{"formula": "monoclinic Se4 Te2 W3", "sg": "C2/m", "xc": "r2SCAN+rVV10", "ρ_calc [g cm⁻³]": 8.89, "energy relative to competing phases [meV atom⁻¹]": 53, "atomisation energy per atom [eV atom⁻¹]": 4.95, "total density of states (TDOS) at E_F [per eV per atom]": 0.19}
{"formula": "orthorhombic Al1 As2 Ti1", "sg": "Pnma", "xc": "r2SCAN+rVV10", "maximum local magnetic moment [Bohr magnetons]": 0.58, "saturation magnetization [T]": 0.00, "abs((N_↑ − N_↓)/(N_↑ + N_↓)) at E_F [%]": 0.00, "magnetic energy difference ΔE = E_other − E_FM (lowest-energy other order) [meV per magnetic atom]": -12}
{"formula": "rhombohedral B2 Ge1 Mg1 O6", "sg": "R-3", "case": "at 600 K", "xc": "r2SCAN", "phonon frequency below which 50% of the heat is carried for a grain size of 100 nm [1/cm]": 149, "phonon frequency below which 90% of the heat is carried for a grain size of 100 nm [1/cm]": 357}
{"formula": "MoNi3Co2", "sg": "P-6m2", "xc": "r2SCAN", "total magnetic moment per atom [μB per atom]": 0.91}
{"formula": "tetragonal As1 Ga1 S4", "sg": "I-4", "case": "at 1.5 GPa", "xc": "r2SCAN", "static ε_r": 8.7}
{"formula": "monoclinic In2 Li2 S6 Si1", "sg": "Cc", "case": "electron transport", "xc": "r2SCAN + SOC", "Seebeck coefficient S at T = 900 K and doping concentration 1e+18 cm⁻³ [μV/K]": -534, "Seebeck coefficient S at T = 900 K and doping concentration 1e+19 cm⁻³ [μV/K]": -338, "Seebeck coefficient S at T = 900 K and doping concentration 1e+20 cm⁻³ [μV/K]": -157}
{"formula": "monoclinic Al1 Cd1 Cu1 Te3", "sg": "Cm", "xc": "HSE06", "κ_ph at 300 K along the most thermally conductive direction, from the BTE at the HSE06 level [W/mK]": 5.87}
{"formula": "CaNi3(CO3)4", "sg": "R32", "case": "at 300 K", "xc": "r2SCAN+U", "v_median of heat-carrying phonons [km s⁻¹]": 2.9}
{"formula": "HfCoRhSn", "sg": "F-43m", "xc": "r2SCAN", "magnitude of the Co spin magnetic moment with spin-orbit coupling [Bohr magnetons]": 1.65, "magnitude of the Rh spin magnetic moment with spin-orbit coupling [Bohr magnetons]": 0.40, "total m_s (with SOC) [μB per formula unit]": 2.00}
{"formula": "Fe70Ni5B25 metallic glass", "xc": "r2SCAN", "remark": "a learned potential made the glass", "volumetric mass density [g cm⁻³]": 7.319, "average CN": 12.055, "mean bond length [Å]": 2.438, "energy of formation ΔE_f [eV atom⁻¹]": -0.007}
{"formula": "monoclinic Cl6 Cu1 Pb2", "sg": "P2_1/c", "xc": "r2SCAN+U+rVV10", "spin splitting between the valence band edges [eV]": 0.10, "fully spin-polarised energy range at the bottom of the conduction band [eV]": 2.70}
{"formula": "TaAu6Al", "sg": "P4/mmm", "xc": "HSE06", "average DOS within approximately ±0.2 eV of the Fermi level [states/eV per atom]": 0.259, "elastic stiffness constant C11 [GPa]": 250.3, "elastic stiffness constant C12 [GPa]": 75.71, "elastic stiffness constant C13 [GPa]": 140.3, "elastic stiffness constant C33 [GPa]": 216.0, "elastic stiffness constant C44 [GPa]": 46.04}